Calculated properties

Within the RPA on the bulk modulus (on r2SCAN's orbitals), Hf4C3N [R-3m, No. 166] is found to have a bulk modulus in the random-phase approximation of 259 GPa.

Na3Sn [I4/mmm, No. 139] was studied in the RPA on the bulk modulus (on PBEsol's orbitals), where its bulk modulus in the random-phase approximation equals 19.4 GPa.

As measured, Ir (Fm-3m) has a bulk modulus of 363 GPa. Within the RPA on the bulk modulus (on r2SCAN's orbitals), fcc Ir [Fm-3m] is found to have a bulk modulus in the random-phase approximation of 360 GPa.

Within the RPA on the bulk modulus (on r2SCAN's orbitals), HfZr5N5 [C2/m, No. 12] is found to have a bulk modulus in the random-phase approximation of 238 GPa.